First-principles data

crystal, space group, functional, remark, result
Mg4YCu2 intermetallic, No. 166, SevenNet-0 (machine-learned potential), doubtful: it relaxed to a cell whose proportions differ from the given one's by over 8%, cell volume V (hexagonal axes) 416.9 Å³; number of atoms in the cell 21
GaSe (gallium selenide), No. 225, r2SCAN, -, unit cell volume (Z = 4) 163.7 Å³; volume per atom 20.47 Å³
zinc blende aluminum phosphide, -, PBEsol, -, conventional cell volume 163.4 Å³; number of atoms in the cell 8; volume per atom 20.43 Å³
RhAl5 intermetallic, No. 123, r2SCAN, -, unit-cell volume (Z = 1) 91.29 Å³
RhO2 (rhodium dioxide), No. 136, PBEsol, -, unit cell volume 61.39 Å³; number of atoms in the cell 6
KFeF4 (potassium tetrafluoroferrate(III)), No. 63, HSE06, -, volume of the unit cell 374.4 Å³; number of formula units Z 4
PdAgCuIn, P3m1, PBE, -, cell volume V (4 atoms) 68.42 Å³; volume per atom 17.11 Å³
K2CuNbS4, Fddd, PBEsol, -, unit cell volume (64 atoms) 1632 Å³
FeRh2Al8 intermetallic, No. 71, PBEsol, not the ground state, unit-cell volume (22 atoms) 317.0 Å³; volume per atom 14.41 Å³
Cd2As3I, No. 15, PBEsol, -, unit cell volume (24 atoms) 628.6 Å³; volume per atom 26.19 Å³
Zr2VCo2Cu intermetallic, No. 2, PET-OMat-S (machine-learned potential), -, conventional cell volume 88.28 Å³; number of formula units Z 1
AlNbO4, F-43m, r2SCAN, -, unit cell volume 566.2 Å³; number of formula units Z 4; volume per atom 23.59 Å³
Cr3Pd2 intermetallic, No. 69, HISS, -, volume of the unit cell 254.8 Å³; number of atoms in the cell 20
tantalum niobium carbide Ta3NbC4, No. 65, r2SCAN, -, cell volume V 178.4 Å³; number of formula units Z 2
V2Rh intermetallic, No. 227, rSCAN, -, unit cell volume (Z = 8) 316.1 Å³
Sr2GeI6, R-3m, r2SCAN+rVV10, -, unit cell volume (hexagonal axes) 1127 Å³; number of formula units Z 3; volume per atom 41.74 Å³
scandium silver tin oxide ScAgSn2O6, No. 121, PET-OMat-S (machine-learned potential), -, unit cell volume (Z = 2) 250.8 Å³
CaGaPO, No. 156, MACE-MPA-0 (machine-learned potential), -, cell volume (Z = 1) 70.20 Å³
PbCuF4, C2/m, r2SCAN, -, cell volume 182.3 Å³; number of atoms in the cell 12
InNbPt2 intermetallic, No. 123, r2SCAN, -, conventional cell volume 67.75 Å³; number of atoms in the cell 4
RbSnCl2I, No. 11, r2SCAN, -, volume of the unit cell 369.8 Å³; number of atoms in the cell 10; volume per atom 36.98 Å³
PdAu2Ga intermetallic, No. 69, r2SCAN, -, cell volume V 521.5 Å³; number of atoms in the cell 32
neptunium titanium oxide NpTi2O6, No. 12, r2SCAN+U, -, volume of the conventional unit cell 223.6 Å³; number of formula units Z 2
LaYPdZn intermetallic, No. 38, HSE06, -, unit cell volume 201.3 Å³; number of atoms in the cell 8